[DFT (PBEsol)] AgTaO3 [R-3c]: unit cell volume (hexagonal axes) = 359.0 Å³, number of formula units Z = 6
[SevenNet-0 (machine-learned potential)] AuTaF6 [P4_2/mcm]: cell volume V (16 atoms) = 246.1 Å³
[MACE-MPA-0 (machine-learned potential)] Ca2GaSbO6 [I4/m]: cell volume = 240.2 Å³, number of formula units Z = 2
[DFT (PBEsol)] CuBi [P6_3/mmc]: unit cell volume = 83.15 Å³, number of atoms in the cell = 4, volume per atom = 20.79 Å³
[hybrid DFT (HSE06)] MgAlGaSnAs4 [I-4]: volume of the unit cell = 402.7 Å³, number of atoms in the cell = 16
[hybrid DFT (HSE06)] YIr2Sn [I4/mmm]: unit cell volume = 143.6 Å³, number of formula units Z = 2
[DFT (r2SCAN)] Th3Si2S [Immm]: unit-cell volume (12 atoms) = 317.4 Å³
[hybrid DFT (HSE06)] V2CuSi [P4/mmm]: cell volume V = 49.63 Å³, number of atoms in the cell = 4
[hybrid DFT (HSE06)] Hf6InGaN [P3m1]: conventional cell volume = 171.3 Å³, number of formula units Z = 1, volume per atom = 19.04 Å³
[optB86b-vdW] cotunnite-type SnCl2 [Pnma]: cell volume = 310.4 Å³, number of formula units Z = 4
[DFT (r2SCAN)] Ti8PtAu3 [P4/mmm]: cell volume V = 201.0 Å³, number of formula units Z = 1
[MACE-MPA-0 (machine-learned potential)] MgPtPdGa [Pmmm]: conventional cell volume (Z = 1) = 60.94 Å³
[DFT (PBE)] Mo3Mn20C6 [Fm-3m]: unit cell volume = 1158 Å³, number of atoms in the cell = 116
[HSE12] HfPdGeSi [Pmn2_1]: unit cell volume (8 atoms) = 138.4 Å³
[SevenNet-l3i5 (machine-learned potential)] BaPbF4 [P4/mmm]: volume of the unit cell (6 atoms) = 115.5 Å³
[DFT (r2SCAN)] Tl3AsO4 [P6_3]: unit-cell volume = 344.0 Å³, number of formula units Z = 2
[r2SCAN+rVV10] half-Heusler ZrNiSn: cell volume = 226.3 Å³, number of formula units Z = 4
[rVV10] SnPtS2Se2 [P3m1]: conventional cell volume (12 atoms) = 277.7 Å³
[SevenNet-0 (machine-learned potential)] CO2 [P6_322]: cell volume (12 atoms) = 108.8 Å³, volume per atom = 9.065 Å³
[LAK] rock-salt CaSe: volume of the conventional unit cell (Z = 4) = 214.4 Å³
[DFT (r2SCAN)] TaHS [P-3m1]: unit cell volume = 84.12 Å³, number of formula units Z = 2
[DFT (r2SCAN)] Mg2Cd4S2TeSe3 [C2]: unit cell volume = 536.0 Å³, number of formula units Z = 2, volume per atom = 22.33 Å³
[DFT (r2SCAN)] SrPdAs [P6_3/mmc]: unit cell volume (6 atoms) = 142.3 Å³
[MACE-MPA-0 (machine-learned potential)] Ta2O5 [Pbam]: cell volume V (14 atoms) = 243.2 Å³, volume per atom = 17.37 Å³
[AM05] Ga3AlSbAs3 [Cm]: volume of the conventional unit cell = 395.5 Å³, number of formula units Z = 2
[DFT (r2SCAN)] GdNbO4 [I41/a]: unit cell volume (24 atoms) = 307.0 Å³
[r2SCAN+rVV10] Y2SiTe [I4_1/amd]: unit-cell volume (Z = 4) = 435.4 Å³
[r2SCAN+rVV10] Zn3AlSb3 [P-4m2]: conventional cell volume (Z = 8) = 1451 Å³
[DFT (r2SCAN)] SrMgSSe [R3m]: conventional cell volume (hexagonal axes) = 285.6 Å³, number of atoms in the cell = 12
[SevenNet-0+D3(BJ) (machine-learned potential)] GeSi3O8 [P3]: unit cell volume = 193.3 Å³, number of formula units Z = 1
[DFT-LDA] Cu2ZnSnS4 [Aem2]: volume of the unit cell = 619.9 Å³, number of formula units Z = 4
[rev-vdW-DF2] YInCl6 [C2/c]: conventional cell volume (Z = 4) = 899.2 Å³